We ran r2SCAN on orthorhombic ordered Ta2Mo0.5W0.5 (space group No. 65) and found that its average distance between Mo and its 8 nearest neighbours is 2.788 Å.